Ba-Ag-In compound Ba4Ag3In (space group Pmm2) by r2SCAN => shear modulus 10 GPa, modulus of elasticity in tension 25 GPa